## stannite Cu2HgSiTe4 (space group I-42m), Bi replacing Cu (BiCu), 1-in-8 replacement
r²SCAN results
remark: doubtful
ΔE_sub: 2.41 eV

## K3AcSb2O6 (space group P-3m1)
r²SCAN results
electric field gradient (EFG) V_zz at actinium nuclei: -11.0 ×10²¹ V/m²
EFG asymmetry parameter η at the Ac site: 0.00
electric field gradient (EFG) V_zz at antimony nuclei: -31.8 ×10²¹ V/m²
EFG asymmetry parameter η at the Sb site: 0.00
Sb quadrupolar coupling constant C_Q (absolute value): 418 MHz
frequency of the uppermost Sb NQR line: 125 MHz